Computed values

amorphous SiO2, Ta on Si's site
functional: HSE
remark: this method missed its lab check; a learned potential made the glass; HSE06 spreads holes too much in silica; often inside a band
SD of vertical charge transition level from E<sub>VBM</sub> across defect sites (q: 0 → -1): 0.21 eV

glassy GeO (atomic ratio Ge:O = 33.3:66.7), Cd incorporated on the Ge site
functional: HSE
remark: this method missed its lab check; a learned potential made the glass
SD of vertical charge transition level from E<sub>VBM</sub> across defect sites (q: -1 → -2): 0.45 eV
SD of vertical charge transition level from E<sub>VBM</sub> across defect sites (q: -2 → -1): 0.45 eV

glassy HfO (atomic ratio Hf:O = 33.3:66.7), H at an interstitial site
functional: HSE
remark: this method missed its lab check; a learned potential made the glass
SD of vertical charge transition level from E<sub>VBM</sub> across defect sites (q: -1 → 0): 0.19 eV

amorphous Al3O3N, Ni on Al's site
functional: HSE
remark: this method missed its lab check in oxides; a learned potential made the glass
SD of vertical charge transition level from E<sub>VBM</sub> across defect sites (q: 0 → -1): 0.60 eV
SD of vertical charge transition level from E<sub>VBM</sub> across defect sites (q: -1 → 0): 0.28 eV
SD of vertical charge transition level from E<sub>VBM</sub> across defect sites (q: -2 → -1): 0.77 eV